Simulation summary

Compound & Symmetry & Functional & Remark & Result \\
\hline
BrHTeZr & R3m & rVV10 & - & conventional cell volume (hexagonal axes, 12 atoms) 259.2 Å³ \\
Ca$_{2}$MnO$_{6}$Os & P2$_{1}$/c & r²SCAN & - & unit cell volume 223.4 Å³; number of formula units Z 2 \\
Hf$_{2}$N$_{4}$Si & I-42d & MACE-MPA-0+D3(BJ) (machine-learned potential) & - & cell volume V 338.5 Å³; number of atoms in the cell 28 \\
In$_{4}$S$_{3}$Si & Pmmm & r²SCAN & - & unit cell volume (8 atoms) 175.9 Å³ \\
AlO$_{6}$Ta$_{2}$ & P4$_{2}$/mnm & r²SCAN & - & volume of the conventional unit cell 192.6 Å³; number of formula units Z 2 \\
rock-salt BaS & - & rSCAN & - & cell volume V 266.4 Å³; number of atoms in the cell 8 \\
La$_{2}$O$_{8}$TaV & I-4m2 & vdW-DF-cx & - & volume of the unit cell (24 atoms) 381.2 Å³ \\
CaSi$_{3}$Zn & I4mm & r²SCAN & - & unit cell volume 183.1 Å³; number of formula units Z 2 \\
Be3HgTe4 & P-43m & r²SCAN & - & unit cell volume (Z = 1) 204.8 Å³ \\
Rb4NaLu3Ta2O12 & P2 & r2SCANh & - & conventional cell volume 368.3 Å³; number of atoms in the cell 22 \\
GeTa & Pnma & r²SCAN & - & volume of the unit cell (Z = 4) 132.6 Å³ \\
TiMoN2 & C2/m & PET-MAD-S 1.6 (machine-learned potential) & - & unit-cell volume (32 atoms) 317.4 Å³ \\
F$_{5}$OSYb$_{3}$ & Pm & r²SCAN & - & unit-cell volume (20 atoms) 268.2 Å³; volume per atom 13.41 Å³ \\
Co$_{3}$Cu$_{2}$O$_{8}$ & P-1 & r2SCAN+U & - & unit cell volume 117.5 Å³; number of atoms in the cell 13 \\
Ga7N2P2As3 & Cm & SevenNet-0 (machine-learned potential) & - & unit-cell volume (Z = 2) 539.1 Å³ \\
Ba12Lu5Bi9O42 & I4/m & r2SCANh & - & volume of the conventional unit cell (Z = 2) 2118 Å³ \\
CoGaZr$_{4}$ & I422 & r²SCAN & - & unit cell volume (Z = 2) 230.2 Å³ \\
In4AlP3Sb2 & R3m & vdW-DF2 & - & unit cell volume (hexagonal axes) 958.4 Å³; number of formula units Z 3 \\
Ag$_{24}$OsP$_{7}$Te$_{32}$ & P1 & r2SCAN+rVV10 & - & unit cell volume (Z = 1) 1850 Å³ \\
Ba$_{3}$Cl$_{2}$O$_{5}$Sc$_{2}$ & I4/mmm & r²SCAN & - & cell volume 437.5 Å³; number of atoms in the cell 24 \\
zinc-blende CSn & F-43m & GGA-PBE & - & unit-cell volume 134.9 Å³; number of atoms in the cell 8 \\
O$_{2}$Sn & C222$_{1}$ & PET-OMAD-S (machine-learned potential) & - & unit cell volume 535.4 Å³; number of atoms in the cell 24 \\
Co$_{5}$IrPt$_{2}$ & Amm2 & GGA-PBEsol & - & unit-cell volume 195.9 Å³; number of atoms in the cell 16 \\
PdCu15 & P-6m2 & EAM (force field) & - & unit-cell volume 194.7 Å³; number of atoms in the cell 16; volume per atom 12.17 Å³ \\
ordered W$_{0.5}$Mo$_{0.5}$Se$_{2}$ & P-6m2 & LDA & - & volume of the unit cell (6 atoms) 117.3 Å³ \\
SSe$_{4}$Zn$_{5}$ & R3m & Stillinger-Weber (force field) & - & volume of the conventional unit cell (hexagonal axes) 666.2 Å³; number of formula units Z 3 \\
Pr2Si2O7 & P21/c & HSE & - & unit cell volume (Z = 4) 622.2 Å³ \\
CuGaSe$_{3}$Zn & Cm & GGA-PBEsol & - & unit cell volume 261.5 Å³; number of formula units Z 2 \\
YSeCl & Pmmn & LDA & - & volume of the conventional unit cell 159.1 Å³; number of atoms in the cell 6 \\
ErTiSi & P4/nmm & r²SCAN & doubtful & cell volume 123.9 Å³; number of formula units Z 2; volume per atom 20.64 Å³ \\
MgTlO6Br & P312 & GGA-PBEsol & - & unit cell volume 104.5 Å³; number of atoms in the cell 9; volume per atom 11.61 Å³ \\
AgLa & Cmcm & r²SCAN & - & unit cell volume 229.8 Å³; number of formula units Z 4 \\